Computed values

crystal; symmetry; method; remark; result
TiCu; P-6m2; EAM (force field); doubtful: it relaxed to a cell whose proportions differ from the given one's by over 8%; "conventional cell volume 30.13 Å³; number of atoms in the cell 2; volume per atom 15.06 Å³"
thulium nickel silicide (Tm3Ni6Si2); #229; DFT-PBE; -; conventional cell volume (44 atoms) 656.0 Å³
scandium copper fluoride (ScCuF4); #166; DFT-PBE; -; conventional cell volume (hexagonal axes, 18 atoms) 221.0 Å³
calcium magnesium telluride (Ca5MgTe6); #12; DFT-r2SCAN; -; conventional cell volume (24 atoms) 757.6 Å³
ZrSn3S8; R-3m; r2SCAN+D3(BJ)-ATM; -; conventional cell volume (hexagonal axes, 36 atoms) 841.2 Å³
TiSiCSn; #156; SevenNet-l3i5 (machine-learned potential); -; conventional cell volume (8 atoms) 149.7 Å³
Fe6Co4NiPt intermetallic; #12; DFT-PBE; -; "conventional cell volume 289.8 Å³; number of atoms in the cell 24; volume per atom 12.07 Å³"
palladium tin sulfide (PdSnS4); #12; PET-OMAD-S+D3(BJ) (machine-learned potential); -; "conventional cell volume 227.7 Å³; number of formula units Z 2"
Fe; Fm-3m; LAK; doubtful; "conventional cell volume 41.49 Å³; number of atoms in the cell 4"
mercury zinc sulfide (Hg2Zn3S5); #160; Stillinger-Weber (force field); -; "conventional cell volume (hexagonal axes) 654.5 Å³; number of formula units Z 3"
Mg3GeS4; #121; r2SCAN+rVV10; -; "conventional cell volume 379.9 Å³; number of atoms in the cell 16"
beryllium mercury zinc oxide (BeHg2Zn2O5); #12; MACE-MPA-0 (machine-learned potential); -; conventional cell volume (Z = 2) 266.5 Å³
Fe3Ni8 intermetallic; #12; EAM (force field); -; conventional cell volume (Z = 2) 231.3 Å³
RhReSb2Te2; #4; DFT-r2SCAN; -; "conventional cell volume (Z = 2) 276.4 Å³; volume per atom 23.03 Å³"
ordered W0.4Mo0.6C; #187; MACE-MPA-0 (machine-learned potential); -; conventional cell volume (10 atoms) 102.6 Å³
Cd5Sn3 intermetallic; #123; DFT-HSE06; doubtful: it relaxed to a cell whose proportions differ from the given one's by over 8%; "conventional cell volume 197.2 Å³; number of formula units Z 1; volume per atom 24.65 Å³"